Y2CBr2 (R-3m) / r²SCAN+rVV10 / specific heat at constant volume at 298 K 0.325 J g⁻¹ K⁻¹
rhombohedral GeP2S6 (R3) / r²SCAN+rVV10 / specific heat at constant volume at 298 K 0.580 J g⁻¹ K⁻¹